Computed values

compound & space group & method & electron DOS effective mass [m_0] & effective density of states for electrons at room temperature [cm⁻³] & energy separation between the two lowest conduction bands [eV] & effective hole mass [m_0] & density-of-states mass m$_d$* for holes [m_0] & valence-band effective DOS at room temperature [cm⁻³] \\
\hline
tetragonal GeN$_2$Sr & I$\bar{4}$2d & DFT (r2SCAN) & 0.31 & 4.2e+18 & 0.79 & 1.4 & 2.1 & 7.7e+19 \\
tetragonal BaO$_5$Pr$_2$Pt & P4/mbm & DFT (r2SCAN) & 1.1 & 3.1e+19 & 0.00 & 2.6 & 3.4 & 1.6e+20 \\